According to r2SCAN meta-GGA, PdAsS in Pca21 has an α_sol (flat surface) of 50 % and a visible light transmittance of a film 200 nm thick of 0.0 %.

At the r2SCAN meta-GGA level, CaSb₂ in P2₁/m shows an α_sol (flat surface) of 48 %, a −ε_1/ε_2 at 532 nm of 0.00, a reflectivity at 532 nm of 55 %, a visible light transmittance of a film 10 nm thick of 18 %, a polarization contrast in reflectance at 532 nm of 11 points and a ratio of the second-largest to the largest principal plasma energy of 0.94.

At the r2SCAN meta-GGA level, Li₂NiSi in F4̄3m shows an α_sol (flat surface) of 29 %, a −ε_1/ε_2 at 633 nm of 1.01, a reflectivity at 633 nm of 66 %, a visible light transmittance of a film 10 nm thick of 49 %, a polarization contrast in reflectance at 633 nm of 0 points and a mean imaginary relative permittivity ε″ due to interband transitions in the 800–2500 nm range of 12.2.

According to r2SCAN meta-GGA, AcSbTe in I4/mmm has an α_sol (flat surface) of 53 %, a visible light transmittance of a film 200 nm thick of 5 % and a ratio of the second-largest to the largest principal plasma energy of 1.

According to r2SCAN meta-GGA, ThCoGa in P6̄2m has an α_sol (flat surface) of 40 %, a −ε_1/ε_2 at 250 nm of 0.42, a reflectivity at 250 nm of 54 % and a visible light transmittance of a film 10 nm thick of 19 %.

According to r²SCAN+rVV10, BaZnSb2 in I4/mmm has an α_sol (flat surface) of 54 %, a −ε_1/ε_2 at 1550 nm of 1.33, a reflectivity at 1550 nm of 66 %, a visible light transmittance of a film 10 nm thick of 51 %, a polarization contrast in reflectance at 1550 nm of 57 points and a ratio of the second-largest to the largest principal plasma energy of 1.

According to r2SCAN meta-GGA, Pd₂B in Pnnm has an α_sol (flat surface) of 46 %, a −ε_1/ε_2 at 633 nm of 0.00, a reflectivity at 633 nm of 39 % and a visible light transmittance of a film 10 nm thick of 32 %.

According to r2SCAN meta-GGA, Nb₂CN in R3̄m has an α_sol (flat surface) of 34 %, a −ε_1/ε_2 at 800 nm of 0.17, a reflectivity at 800 nm of 69 %, a visible light transmittance of a film 10 nm thick of 23 %, a polarization contrast in reflectance at 800 nm of 13 points and a ratio of the second-largest to the largest principal plasma energy of 1.

At the r²SCAN+rVV10 level, NaTlBi2 in Fm-3m shows an α_sol (flat surface) of 27 %, a −ε_1/ε_2 at 800 nm of 1.45 and a ratio of the second-largest to the largest principal plasma energy of 1.

According to r2SCAN meta-GGA, BaIn2Pb2 in C2/m has an α_sol (flat surface) of 36 %, a −ε_1/ε_2 at 532 nm of 0.33, a reflectivity at 532 nm of 63 %, a visible light transmittance of a film 10 nm thick of 19 % and a polarization contrast in reflectance at 532 nm of 19 points.

According to r²SCAN+rVV10, Sr₃Pd₃GeP₂ in P6̄m2 has an α_sol (flat surface) of 46 %, a −ε_1/ε_2 at 633 nm of 0.28 and a reflectivity at 633 nm of 51 %.

According to r2SCAN meta-GGA, SrPb2Sn in P4/mmm has an α_sol (flat surface) of 18 %, a −ε_1/ε_2 at 532 nm of 1.91, a reflectivity at 532 nm of 82 %, a visible light transmittance of a film 10 nm thick of 22 % and a polarization contrast in reflectance at 532 nm of 2 points.

At the r²SCAN+rVV10 level, Au4Sn5 in Imm2 shows an α_sol (flat surface) of 22 %, a −ε_1/ε_2 at 633 nm of 1.02, a reflectivity at 633 nm of 76 %, a visible light transmittance of a film 10 nm thick of 19 %, a polarization contrast in reflectance at 633 nm of 10 points and a mean imaginary relative permittivity ε″ due to interband transitions in the 800–2500 nm range of 64.0.

At the r²SCAN+rVV10 level, Cs₂TiNiH₆ in P4/mmm shows an α_sol (flat surface) of 66 %, a −ε_1/ε_2 at 1064 nm of 0.17, a reflectivity at 1064 nm of 45 %, a visible light transmittance of a film 10 nm thick of 61 % and a polarization contrast in reflectance at 1064 nm of 35 points.

At the r²SCAN+rVV10 level, SrZnH in Pnma shows an α_sol (flat surface) of 53 %, a −ε_1/ε_2 at 633 nm of 0.00, a reflectivity at 633 nm of 44 %, a visible light transmittance of a film 10 nm thick of 48 % and a polarization contrast in reflectance at 633 nm of 18 points.

According to r²SCAN+rVV10, TlTh₂Te₆ in Immm has an α_sol (flat surface) of 60 %, a −ε_1/ε_2 at 633 nm of 0.00, a reflectivity at 633 nm of 33 %, a visible light transmittance of a film 10 nm thick of 57 % and a polarization contrast in reflectance at 633 nm of 5 points.